Computed values

[r2SCAN+U] strontium nickel tungsten oxide (Sr2NiWO6) [I4/m, no. 87]: average spin moment per Ni atom including induced moments = 2 μ_B
[r2SCAN+rVV10 with independent particles and HSE06's gap] Zn2SnS2Cl4 [P-4m2]: V-number = 18.6, polarization anisotropy of the absorption onset = 1.02 eV, electronic contribution to the relative permittivity at the independent-particle level = 3.97, maximum theoretical power conversion efficiency (PCE) of a solar absorber layer 500 nm thick = 4.0 %, α(589 nm) = 0.00 per μm
[HSE06 + spin-orbit coupling] CaGa4O7 [C2/c], electrons: thermopower at 600 K for a doping level of 1e+18 cm⁻³ = -458 μV K⁻¹, thermopower at 600 K for a doping level of 1e+19 cm⁻³ = -264 μV K⁻¹, thermopower at 600 K for a doping level of 1e+20 cm⁻³ = -100 μV K⁻¹
[r²SCAN] ScPd2Cu intermetallic [P4/mmm, no. 123]: real permittivity ε′ at 633 nm = 9.3, ε_2 at 633 nm = 32
[r²SCAN] cesium rubidium osmium fluoride (CsRbOsF6) [P312, no. 149]: n-type DOS effective mass = 22 m0, CB effective density of states at 300 K = 2.6e+21 cm⁻³, energy difference from the first conduction band to the next with the same spin = 0.00 eV, energy of the opposite-spin conduction band minimum above the CBM = 2.15 eV, density-of-states mass m_d* for holes = 17 m0, effective valence band density of states (300 K) = 1.7e+21 cm⁻³
[r²SCAN] Y2NiZn2 intermetallic [C2/m, no. 12]: free-carrier plasma energy without interband screening = 3.49 eV, lowest bare plasma energy over all polarisations = 2.63 eV, lowest plasmon energy = 13.26 eV, −ε_1/ε_2 at 633 nm = 0.51, solar absorptivity of the opaque material = 37 %, T_lum (film thickness 10 nm) = 33 %
[HSE06 + spin-orbit coupling] yttrium aluminum nitride (YAl2N3) [Cmc21, no. 36], n-type carriers: thermopower at 600 K for a doping level of 1e+18 cm⁻³ = -528 μV K⁻¹, thermopower at 600 K for a doping level of 1e+19 cm⁻³ = -332 μV K⁻¹, thermopower at 600 K for a doping level of 1e+20 cm⁻³ = -152 μV K⁻¹, thermopower at 600 K for a doping level of 1e+21 cm⁻³ = -48 μV K⁻¹
[r²SCAN] molybdenum boride (MoB3) [R-3m, no. 166]: electron-phonon interaction constant λ_el-ph = 0.24, relative contribution of the three lowest phonon branches to λ = 18 %, T_c = 0.00 K, T_c^aniso = 0.00 K, renormalized Sommerfeld coefficient γ_0(1 + λ_ep) = 1.3 mJ/(K² mol of formula units), spin-summed Fermi-level DOS = 0.11 per eV per atom
[r2SCAN + spin-orbit coupling] hafnium manganese silicide (Hf2MnSi2) [P4/mbm, no. 127]: magnetization due to electron spin = 0.37 T
[r2SCAN+rVV10] hafnium titanium sulfide (HfTiS6) [Pm, no. 6]: electron mass parallel to the b-axis = 0.40 m0, electron effective mass m_e* at 3° from a = 2.0 m0, conduction-band effective mass at 3° from the normal to the (001) plane = 10 m0
[r2SCAN + spin-orbit coupling] LiH2AsO4 [Pna21, no. 33], valence-band holes (remark: The holes are so heavy that they may hop rather than move in bands, which the calculation assumes): thermopower at 900 K for a doping level of 1e+18 cm⁻³ = 892 μV K⁻¹, thermopower at 900 K for a doping level of 1e+19 cm⁻³ = 694 μV K⁻¹, thermopower at 900 K for a doping level of 1e+20 cm⁻³ = 495 μV K⁻¹, thermopower at 900 K for a doping level of 1e+21 cm⁻³ = 296 μV K⁻¹
[r2SCAN + spin-orbit coupling] Ni6IrPt intermetallic [P4/mmm, no. 123]: orbital contribution to the Pt magnetic moment with spins oriented along the c axis = 0.110 μ_B